Computed values

r²SCAN predicts that Sr3Ni4Ga2 (C2/m) has a nearest neighbours (Ni–Ga) of 2.40 Å and a nearest neighbours (Sr–Ni) of 2.99 Å. HSE gives the neutral phosphorus vacancy in PV3 (Pm-3n) (32-atom cell) (remark: doubtful: the average over energy may be far from the value at the Fermi level itself, and can even change the other way) a density of states within about 0.4 eV of the Fermi level of 0.546 states/eV per atom. r2SCAN with HSE06 band edges gives chalcopyrite As2BeSn a p type limit above valence band of -0.39 eV and a n type limit below conduction band of 0.06 eV. HSE gives GdMnS3Tl (Cmcm) a calculated band gap of 2.8 eV. r²SCAN predicts that Co2Sn3Te3 (R-3) has a bulk over shear modulus of 1.42, a longitudinal sound speed of 4.55 km/s, a transverse sound speed of 2.74 km/s, a mean sound speed of 3.03 km/s, a Debye temperature of 314 K and a minimum lattice thermal conductivity of 0.67 W/(m K). PBEsol+DMFT at 600 K with a fixed double counting predicts that Fe7Mo2Ta4 (R-3m) (double counting: fixed, bands: pbesol, kelvin: 600) has a magnetic ions' share of the states at the poorer edge of the gap by DMFT, taken as 0 if there is no gap or a wide band sets it of 0.00 %. r²SCAN gives Ba2CuH6O6 (0 1 0) (P21/c) (outermost layer H, subsurface half a plane of O4H2 and BaH, from the bulk band edges) a surface electron affinity of 2.1 eV. HSE12s gives CoNi5Si3 (I-4m2) a volume of 12 Å³ per atom. r2SCAN+U gives MgV4O10·4H2O (P-1) an elastic constant (C24) of 17.0 GPa, an elastic constant (C25) of 1.6 GPa, an elastic constant (C26) of -6.0 GPa, an elastic constant (C34) of 18.4 GPa, an elastic constant (C35) of 1.4 GPa and an elastic constant (C36) of 0.3 GPa. r²SCAN predicts that CSi3 (R-3m) has a lowest optical phonon at the zone centre (negative if imaginary) of 108.5 cm⁻¹. r2SCAN+U predicts that CrSnRuO6 (P42nm) (at 300 K) has a lattice thermal conductivity within one 100 nm grain (a) of 11 W/(m K), a lattice thermal conductivity within one 100 nm grain (b) of 11 W/(m K) and a lattice thermal conductivity within one 100 nm grain (c) of 12 W/(m K). r2SCAN with HSE06 band edges gives Si(100) with a Zr5Si3 overlayer, with As segregated at the interface (remark: this method failed its lab check) an electron barrier of 0.28 eV and a hole barrier of 0.84 eV.